Simulation summary

At the DFT (r2SCAN) level, Cs3ScV2O8 (space group P-3m1, #164) shows a unit cell volume (Z = 1) of 252.7 Å³.
At the hybrid DFT (HSE06) level, TaAl (space group Cmcm, #63) shows a unit cell volume of 132.5 Å³, a number of atoms in the cell of 8 and a volume per atom of 16.56 Å³.
At the PET-OMat-S (machine-learned potential) level, body-centered cubic Ag shows a cell volume V (2 atoms) of 35.81 Å³ and a volume per atom of 17.91 Å³.
According to PET-MAD-S 1.6 (machine-learned potential), W2CSi (space group P-6m2, #187) has a conventional cell volume (4 atoms) of 50.00 Å³ and a volume per atom of 12.50 Å³.
According to HSE06+D3, TlBiTe2 (space group R3m, #160) has a volume of the conventional unit cell (hexagonal axes) of 400.2 Å³, a number of formula units Z of 3 and a volume per atom of 33.35 Å³.
At the Tersoff (force field) level, 3C-SiC (space group F-43m, #216) shows a unit cell volume of 80.68 Å³ and a number of atoms in the cell of 8.
According to DFT (r2SCAN), BaCd2In2 (space group I4/mmm) has a unit cell volume (10 atoms) of 290.4 Å³ and a volume per atom of 29.04 Å³.
According to DFT (r2SCAN), θ-TaN (space group P-6m2) has a conventional cell volume of 21.54 Å³, a number of formula units Z of 1 and a volume per atom of 10.77 Å³.
At the hybrid DFT (HSE06) level, AlInGa2S4Se2 (space group P1, #1) shows a unit-cell volume of 243.8 Å³ and a number of formula units Z of 1.
According to DFT (PBEsol), Hf2NbVN2 (space group Pm, #6) has a unit-cell volume of 79.64 Å³ and a number of formula units Z of 1.
At the r2SCAN+rVV10 level, HgAsP (space group R3m, #160) shows a conventional cell volume (hexagonal axes) of 223.0 Å³ and a number of formula units Z of 3.
At the SOGGA level, AuCuSnTe3 (space group P21/m) shows a unit-cell volume of 295.7 Å³, a number of atoms in the cell of 12 and a volume per atom of 24.64 Å³.
According to r2SCAN+rVV10, BaSr2O (space group Fd-3m, #227) has a cell volume (32 atoms) of 1371 Å³ and a volume per atom of 42.83 Å³.
At the rev-vdW-DF2 level, Sn3ZrSSe7 (space group Cm, #8) shows a cell volume V (24 atoms) of 639.1 Å³ and a volume per atom of 26.63 Å³.
According to DFT (PBEsol), ordered AlSe0.5S0.5 (space group Pmn2_1, #31) has a volume of the conventional unit cell of 194.3 Å³, a number of atoms in the cell of 8 and a volume per atom of 24.29 Å³.
At the DFT (PBEsol) level, Ti2WMoC4 (space group R3m, #160) shows a cell volume (hexagonal axes, 24 atoms) of 240.6 Å³ and a volume per atom of 10.02 Å³.
At the PET-MAD-S 1.6 (machine-learned potential) level, YScAlN3 (space group P3m1) shows a cell volume (6 atoms) of 68.18 Å³.
According to DFT (PBE), MnRu2Co (space group Imm2, #44) has a cell volume V of 102.8 Å³, a number of formula units Z of 2 and a volume per atom of 12.85 Å³.
At the DFT (PBEsol) level, Lu2O3 (space group Pbcn) shows a unit cell volume of 259.7 Å³ and a number of formula units Z of 4.
According to OFR2, ZrCo3B2 (space group P6/mmm, #191) has a volume of the unit cell (6 atoms) of 60.49 Å³.
At the DFT-LDA level, Zn2SnSe2S2 (space group C2, #5) shows a unit cell volume of 315.4 Å³ and a number of formula units Z of 2.
According to DFT (PBE), C40 VSi2 has a unit cell volume (Z = 3) of 115.8 Å³ and a volume per atom of 12.86 Å³.
According to GFN1-xTB (tight binding), rock salt AgCl (space group Fm-3m, #225) has a cell volume of 173.7 Å³, a number of formula units Z of 4 and a volume per atom of 21.72 Å³.
According to DFT (PBEsol), NbCo4Al5 (space group P4/mmm, #123) has a unit cell volume of 122.5 Å³, a number of atoms in the cell of 10 and a volume per atom of 12.25 Å³.